First-principles data

Zn₅Rh₆Nb (Cmmm, no. 65) / r2SCAN meta-GGA / interband contribution to ε2 at 0.5 eV 56 / interband contribution to ε2 at 0.75 eV 33 / interband contribution to ε2 at 1 eV 30 / interband contribution to ε2 at 1.25 eV 26 / interband contribution to ε2 at 1.5 eV 24 / interband contribution to ε2 at 2 eV 22
trigonal FePO₄ / r2SCAN+U / energy above the convex hull 16 meV/atom / density ρ 3.02 g/cc [experiment: density = 3.05 g/cm³ (α, trigonal, 298 K, average of several determinations, X-ray crystal structure)]
CrCuS₂ (P6₃mc, no. 186) / HSE06 hybrid DFT / enthalpy of formation -0.80 eV atom⁻¹
hexagonal SnNi₃ / r2SCAN meta-GGA / Ni 3d electron count per atom (filled states) 8.9 / occupied Ni 3d band center relative to the Fermi level -1.83 eV / Sn 5s electron count per atom (filled states) 1.4 / occupied Sn 5s band center relative to the Fermi level -8.67 eV / Sn 5p electron count per atom (filled states) 3.0 / occupied Sn 5p band center relative to the Fermi level -4.46 eV